| crystal | symmetry | system | functional | formation energy from the elements [eV per atom] | experimental value |
|---|---|---|---|---|---|
| AgCuF6K2 | No. 14 | - | r²SCAN+rVV10 | -2.27 | - |
| GeLiZn2 | No. 225 | - | r2SCAN | 0.01 | - |
| BiRuTh | No. 216 | - | PBE | -0.39 | - |
| CuHgI4Tl | No. 82 | - | HSE06 | -0.48 | - |
| Lu3Ir2Si3 | Cmcm | - | r²SCAN+rVV10 | -1.09 | - |
| CHfSiV | No. 123 | - | r2SCAN | 0.13 | - |
| AsCr2O6Sb | No. 147 | - | r2SCAN | -1.89 | - |
| AsNa3 | No. 225 | - | r²SCAN+rVV10 | -0.51 | AsNa3 (P63/mmc): formation enthalpy = -205 kJ/mol (single crystal, 298.15 K) |
| Cu2F6Ni | No. 14 | - | r²SCANh | -2.13 | - |
| TaFe3B2 | P6/mmm | no spin | PBE | -0.37 | - |
| O2SSc2 | No. 194 | - | rev-vdW-DF2 | -3.23 | formation enthalpy = -1828 kJ/mol (hexagonal, 298 K) |
| Ag2Cs2Te4Zr | No. 21 | - | r2SCAN | -0.96 | - |